{"compound": "CaPt3As", "space_group": "I4mm, No. 107", "method": "r²SCAN", "density of electronic states at ε_F [per eV per atom]": 0.56}
{"compound": "VW2Mo2", "space_group": "C2/m", "method": "r²SCAN", "density of electronic states at ε_F [per eV per atom]": 0.43}
{"compound": "Y2SnS", "space_group": "R3m, No. 160", "method": "r²SCAN", "density of electronic states at ε_F [per eV per atom]": 0.55}
{"compound": "Ca2Pt4AgSb3", "space_group": "P-4m2, No. 115", "method": "r²SCAN", "density of electronic states at ε_F [per eV per atom]": 0.38}
{"compound": "BaPtGe2", "space_group": "Cmcm, No. 63", "method": "r²SCAN", "density of electronic states at ε_F [per eV per atom]": 0.34}
{"compound": "YRh8P2", "space_group": "C2/m, No. 12", "method": "r²SCAN", "density of electronic states at ε_F [per eV per atom]": 0.67}
{"compound": "Sr2CaPd2", "space_group": "Immm, No. 71", "method": "r²SCAN", "density of electronic states at ε_F [per eV per atom]": 0.44}
{"compound": "ScNiAuZn", "space_group": "F-43m, No. 216", "method": "r²SCAN", "density of electronic states at ε_F [per eV per atom]": 0.50}
{"compound": "NiV2Te6", "space_group": "C2/m, No. 12", "method": "r2SCAN+rVV10", "density of electronic states at ε_F [per eV per atom]": 0.32}
{"compound": "Ca2Ir2Ge2B", "space_group": "C2/m", "method": "r²SCAN", "density of electronic states at ε_F [per eV per atom]": 0.25}
{"compound": "Nb3RuPt2", "space_group": "Pmma, No. 51", "method": "r²SCAN", "density of electronic states at ε_F [per eV per atom]": 0.74}
{"compound": "Ca2Co", "space_group": "Pnma, No. 62", "method": "r2SCAN+rVV10", "density of electronic states at ε_F [per eV per atom]": 0.83}
{"compound": "Y2ScCu3Ga4", "space_group": "P-4m2, No. 115", "method": "r²SCAN", "density of electronic states at ε_F [per eV per atom]": 0.49}
{"compound": "Y2SbO2", "space_group": "I4/mmm, No. 139", "method": "r²SCAN", "density of electronic states at ε_F [per eV per atom]": 0.13}
{"compound": "Y2MgHf", "space_group": "P4/mmm, No. 123", "method": "r²SCAN", "density of electronic states at ε_F [per eV per atom]": 0.51}
{"compound": "ScZr2Ru2", "space_group": "Cmcm, No. 63", "method": "r²SCAN", "density of electronic states at ε_F [per eV per atom]": 0.41}